Computed values

[DFT-r2SCAN] Mg2GeS4 (I-42m): upper limit of the phonon spectrum = 442 cm-1, highest Γ-point LO phonon wavenumber = 442 cm-1, phonon band center = 241 cm-1, Debye temp. (from avg. phonon frequency) = 463 K, maximum phonon gap = 0 cm-1, ZPVE = 44.8 meV/atom
[r2SCAN+rVV10] Hg4TeSeS2 (I-42m) (remark: has imaginary modes; may be too low, without LO-TO splitting): upper limit of the phonon spectrum = 261 cm-1
[r2SCAN+rVV10] KSrPS4 (Pnma): upper limit of the phonon spectrum = 600 cm-1, highest Γ-point LO phonon wavenumber = 600 cm-1, phonon band center = 219 cm-1, Debye temp. (from avg. phonon frequency) = 421 K, maximum phonon gap = 125 cm-1, ZPVE = 40.8 meV/atom
[r2SCAN+rVV10] Y2NBr2Cl (C2/m): upper limit of the phonon spectrum = 598 cm-1, phonon band center = 205 cm-1, Debye temp. (from avg. phonon frequency) = 394 K, maximum phonon gap = 68 cm-1, ZPVE = 38.2 meV/atom, specific heat cv at 298 K = 0.348 J/(g K)